Calculated properties

At the r2SCAN+rVV10 level, Cd2Sn2AsP3 (C2, #5) shows a magnetization M of 0.00 μB/atom.
At the r2SCAN+rVV10 level, amorphous Hf36Ta29Al18Zr17 oxide (remark: a learned potential made the glass) shows a harmonic specific heat at 500 K of 0.394 J g⁻¹ K⁻¹ and a harmonic specific heat at 600 K of 0.409 J g⁻¹ K⁻¹.
According to r2SCAN+rVV10, Fm-3m Pt(111) on P63/mcm Sc5Ge3(10-10), fit 3 has an interfacial work of separation of 4.76 J/m^2, a minimum distance across the interface d_min of 2.46 angstrom and a contact potential Vc of 2.68 eV.
According to r2SCAN shifted to the HSE06 gap, LaSbO4 (P21/c, #14) has a photon energy hν at the 1 per micron onset of direct absorption of 4.39 eV, a computed absorption edge offset above Eg of 0.34 eV, a photon energy hν at the 10 per micron onset of direct absorption of 4.93 eV, an optical absorption coefficient for vertical transitions at a wavelength of 589 nm of 0.00 per μm and an ideal PCE at 0.5 μm absorber thickness (direct transitions only) of 0.0 %.
According to r2SCAN+rVV10 with HSE06 band edges, a film of B1 MgO (100) on orthorhombic Ba2PdF6 (100), lattice match 2 has a hole barrier from MgO into Ba2PdF6 of 1.50 eV and an electron barrier from Ba2PdF6 into MgO of 4.16 eV.
At the r2SCAN level, Ba2TmReO6 (Fm-3m, #225) shows a highest-frequency O NQR line of 0.472 MHz.
According to r2SCAN, Sc2CoIr (P4/mmm, #123) has an average volume per atom of 16.1 Å³ per atom.
According to r2SCAN, CuIn2 (Fm-3m, #225) has a lowest optical phonon frequency at Γ (imaginary shown as negative) of 122.4 cm-1.